compound, symmetry, method, result
Na2LaPuO6, P21/c, r2SCAN meta-GGA, formation energy relative to the convex hull 33 meV atom⁻¹; E_coh per atom 5.27 eV/atom; ρ 6.05 g/cc; formation energy with SOC -2.704 eV/atom
FeGe2F6, C2/c, r2SCAN+U+rVV10, formation energy relative to the convex hull 155 meV atom⁻¹; ρ 4.07 g/cc
ZnAl2Br8, C2/m, r2SCAN+rVV10, formation energy relative to the convex hull 21 meV atom⁻¹; E_coh per atom 3.07 eV/atom; ρ 3.81 g/cc
C10H18Cl4CuN4, P-1, r2SCAN+rVV10, formation energy relative to the convex hull 182 meV atom⁻¹; E_coh per atom 4.29 eV/atom; ρ 1.69 g/cc
In2AlCrTe6, C2/c, r2SCAN+rVV10, formation energy relative to the convex hull 83 meV atom⁻¹; E_coh per atom 3.16 eV/atom; ρ 5.83 g/cc; formation energy with SOC -0.370 eV/atom
Ba12Cl5F19, P-62m, r2SCAN meta-GGA, formation energy relative to the convex hull 5 meV atom⁻¹; E_coh per atom 5.27 eV/atom; ρ 4.96 g/cc
CsNa2NpO5, Immm, r2SCAN meta-GGA, formation energy relative to the convex hull 30 meV atom⁻¹; E_coh per atom 4.76 eV/atom; ρ 5.59 g/cc; formation energy with SOC -2.417 eV/atom
C16H20Mo6N6O22Zn, P-1, r2SCAN+rVV10, formation energy relative to the convex hull 155 meV atom⁻¹; E_coh per atom 5.11 eV/atom; ρ 2.94 g/cc